DFT results

formula, symmetry, functional, result
La3Co2ScO9, P-3m1, r2SCAN+U, "La 5d electron count per atom (filled states) 1.1; lanthanum 5d band centre (filled states only, valence band top at zero) -2.83 eV; La 4f electron count per atom (filled states) 0.2; lanthanum 4f band centre (filled states only, valence band top at zero) -1.82 eV; Co 3d electron count per atom (filled states) 7.1; cobalt 3d band centre (filled states only, valence band top at zero) -2.13 eV"
MgCu5Al2, I4_1/amd, r²SCAN, main component V_zz of the EFG tensor at Mg 0.05 ×10²¹ V/m²; electric field gradient asymmetry η at the magnesium nucleus 0.00; magnitude of the Mg quadrupole coupling constant 0.254 MHz; Mg NQR frequency ν_NQR (highest line) 0.076 MHz; main component V_zz of the EFG tensor at Al -0.28 ×10²¹ V/m²; electric field gradient asymmetry η at the aluminum nucleus 0.75
C4H11NO3S, P2_1/c, r2SCAN+rVV10, electron effective mass m_n* (density of states) 1.9 m_e; 300 K effective density of conduction-band states N_C 6.6e+19 per cm³; CB1–CB2 separation 0.00 eV; m_h 9.6 m_e; density of states effective mass of holes 14 m_e; hole effective density of states (Nv) at 300 K 1.3e+21 per cm³
Na3Ca2NbO6, Fddd, HSE06, theoretical bandgap 5.32 eV